## NaPaO3 (space group Pnma)
r2SCAN+rVV10 results
unit cell volume: 285.8 Å³
number of formula units Z: 4

## Ga$_2$PdCo$_2$IrMn$_2$ (space group Fmm2, no. 42)
DFT-PBEsol results
unit cell volume: 815.3 Å³
number of atoms in the cell: 64
volume per atom: 12.74 Å³

## KF$_2$ (space group I4/mmm, no. 139)
PBE0 results
unit cell volume: 105.2 Å³
number of formula units Z: 2

## Ag$_4$Ba$_3$KO$_8$ (space group I4/mmm, no. 139)
DFT-r2SCAN results
unit cell volume (32 atoms): 528.3 Å³

## SnSbSe$_3$ (space group R$\bar{3}$, no. 148)
rVV10 results
unit cell volume (hexagonal axes): 882.4 Å³
number of atoms in the cell: 30
volume per atom: 29.41 Å³

## PtPd4Bi (space group C2/m)
DFT-r2SCAN results
unit cell volume (Z = 2): 197.4 Å³
volume per atom: 16.45 Å³

## WSeTe (space group P$\bar{6}$m2, no. 187)
PBE+D3(BJ) results
unit cell volume (Z = 2): 131.8 Å³

## Ru$_{10}$V$_3$Sc$_3$B$_4$ (space group Amm2, no. 38)
DFT-r2SCAN results
unit cell volume (Z = 2): 510.4 Å³
volume per atom: 12.76 Å³

## BaSbO$_2$Cl (space group Cmcm, no. 63)
DFT-r2SCAN results
unit cell volume: 421.2 Å³
number of atoms in the cell: 20

## TiHfN (space group P4/nmm, no. 129)
DFT-PBEsol results
unit cell volume: 80.53 Å³
number of atoms in the cell: 6

## ordered Al$_{0.5}$Ga$_{0.5}$As (space group Cm, no. 8)
DFT-PBEsol results
remark: doubtful
unit cell volume: 551.7 Å³
number of atoms in the cell: 24

## pyroxene MnCaGe$_2$O$_6$
r2SCAN+U results
unit cell volume: 496.8 Å³
number of formula units Z: 4

## ZrAsP (space group P4/nmm, no. 129)
DFT-r2SCAN results
unit cell volume: 107.3 Å³
number of atoms in the cell: 6

## CuCa (space group Cmcm, no. 63)
SevenNet-l3i5 (machine-learned potential) results
unit cell volume: 190.1 Å³
number of formula units Z: 4

## MnTiSi (space group P$\bar{6}$2m, no. 189)
DFT-r2SCAN results
unit cell volume (9 atoms): 128.4 Å³
volume per atom: 14.27 Å³

## NbTi$_3$C$_4$ (space group Pm$\bar{3}$m, no. 221)
DFT-r2SCAN results
unit cell volume: 83.52 Å³
number of formula units Z: 1